Nb6MoRh in Cmmm by DFT (PBEsol) => lowest optical phonon frequency at Γ (imaginary shown as negative) 142.4 1/cm, dimensionless electron–phonon coupling λel-ph 0.304, electron mean free path λ (300 K) 9.748 nm
Ir₂V₅Nb in No. 115 by r2SCAN meta-GGA => average Bader volume of Nb 13.8 Å³, average Bader volume of V 10.6 Å³, average Bader volume of Ir 22.9 Å³
ordered ZnGePSb₀.₅As₀.₅ in No. 1 by DFT (PBEsol) => E_f -0.11 eV/atom
Al₂Cu₃AgIr₂ in No. 160, (0001) in-plane biaxial strain of +1% by mBEEF => calculated VBM–CBM gap 0.00 eV
TlNdP2S7 in P21/c by r²SCAN+rVV10 => occupied S 3p band center relative to the valence band maximum -2.30 eV
TiCrRb₂S₄ in No. 70 by HSE06 hybrid DFT => calculated VBM–CBM gap 1.59 eV
WLiBr₆ in No. 12 by r²SCAN+U+rVV10 => electron effective mass in a direction tilted 5 degrees from the a axis 1.2 m_e, electron effective mass at 5° from c* 10 m_e, b-axis electron effective mass 36 m_e
Bi₂CdCa in No. 139 by r2SCAN meta-GGA => E_f -0.50 eV/atom